Computed values

Zr2Co2NiIr [C2/m] was studied in DFT-PBEsol, where its volume of the conventional unit cell equals 168.9 Å³ and its number of atoms in the cell equals 12.
In2Ga2AlP5 [Imm2] was studied in DFT-PBEsol, where its unit-cell volume (20 atoms) equals 442.7 Å³ and its volume per atom equals 22.14 Å³.
Within DFT-r2SCAN, RhIrAl2 [P4/mmm] is found to have a unit cell volume (Z = 1) of 53.23 Å³ and a volume per atom of 13.31 Å³.
TiTaWAl9 [Fmm2] was studied in DFT-PBE, where its conventional cell volume equals 748.3 Å³ and its number of atoms in the cell equals 48.
V2CO [P4/mmm] was studied in DFT-PBE (remark: not the ground state), where its cell volume (4 atoms) equals 36.67 Å³.
Within r²SCAN+rVV10, Sr2CaPbS4 [P2/m] is found to have a volume of the conventional unit cell (Z = 1) of 207.8 Å³.
AlB2-type magnesium diboride [P6/mmm] was studied in optB88-vdW, where its cell volume equals 29.22 Å³ and its number of atoms in the cell equals 3.
Within DFT-r2SCAN, CuFeSe2 [I-42d] is found to have a unit-cell volume of 337.8 Å³, a number of formula units Z of 4 and a volume per atom of 21.11 Å³.
RbSr2O6At [R-3] was studied in r²SCAN+D3(BJ)-ATM, where its cell volume V (hexagonal axes, Z = 3) equals 525.9 Å³.
Cd2Hg4Se3S3 [P1] was studied in Stillinger-Weber (force field), where its unit cell volume (12 atoms) equals 317.4 Å³.
Within r²SCAN+rVV10, NiSi2S5 [P21] is found to have a volume of the conventional unit cell (64 atoms) of 1252 Å³ and a volume per atom of 19.57 Å³.
Within rigid-ion Morse (force field), Ba3Zr2O7 [I4/mmm] is found to have a unit cell volume of 386.5 Å³ and a number of formula units Z of 2.